Q: What does r2SCAN with HSE06 band edges give for interstitial Mg in trirutile magnesium bismuthate (equilibrated with the crystal's decomposition phases) (remark: further charges may be stable)?
A: The defect formation energy of the +2 charge state for E<sub>F</sub> at the valence band edge is -2.11 eV, the defect formation energy of the +1 charge state for E<sub>F</sub> at the valence band edge is -1.12 eV and the defect formation energy of the 0 charge state for E<sub>F</sub> at the valence band edge is -0.09 eV.

Q: What does r2SCAN and r2SCAN+rVV10 give for hexagonal SrNaP (space group P-62m, hexagonal) (remark: signs depend on the cell's orientation)?
A: The r11 (ionic) is -1.27 pm/V.